Computed values

Within PBEsol, Zr2Al in I4/mcm is found to have an energy of formation of -0.3 eV per atom.
PbMg4Zn14Sn3Te2O32 in C2, No. 5 was studied in r2SCAN, where its net moment equals 0.0 μB per atom.
Within r2SCAN, RbNa3WO5 in C2/m, No. 12 is found to have a nearest neighbours (W–O) of 1.81 Å, a nearest neighbours (Na–O) of 2.26 Å and a nearest neighbours (Rb–O) of 2.95 Å.
The N self-interstitial (N_i) in BeGeN2 in Pna21, No. 33 (host decomposition products as atomic reservoirs) was studied in r2SCAN with HSE06 band edges, where its formation energy with Fermi level in mid gap equals 6.14 eV.
Within r2SCAN with spin–orbit coupling, CaTiF6 in C2/m is found to have a valence spin splitting of 0.00 meV, a valence spin splitting coefficient α of 0.00 eV Å, a conduction spin splitting of 0.00 meV and a conduction spin splitting coefficient α of 0.00 eV Å.
InVO(PO4) in P-1 was studied in r2SCAN+U shifted to the HSE06 gap, where its refractive index at 589 nm (nearly perpendicular to the ab plane) equals 1.99, its refractive index at 589 nm (at 29° from a) equals 2.03 and its refractive index at 589 nm (at 24° from b) equals 2.12.
Na5SnP3 in P21/c, No. 14 was studied in r2SCAN, where its hole mass (along b) equals 0.54 m_e, its hole mass (at 10° from the normal to the bc plane) equals 2.4 m_e and its hole mass (at 10° from c) equals 4.0 m_e.
cobalt phosphoselenide (CoPSe) in P21/c, No. 14 was studied in r2SCAN with spin–orbit coupling (remark: The undoped crystal's own electrons and holes change the coefficient by 10 μV/K or more up to 10¹⁹ per cm³ at 600 K and up to 10²⁰ at 900 K, and the second set's often at heavier doping and lower temperature too. Those values hang on the gap, and on giving electrons and holes the same relaxation time. r2SCAN usually makes a gap too narrow. HSE06 gives these bands a gap of 0.92 eV), where its undoped conductivity over relaxation time (third, 300 K) equals 0.0070 ×10¹⁸ per Ω m s, its undoped conductivity over relaxation time (third, 600 K) equals 0.30 ×10¹⁸ per Ω m s and its undoped conductivity over relaxation time (third, 900 K) equals 1.4 ×10¹⁸ per Ω m s.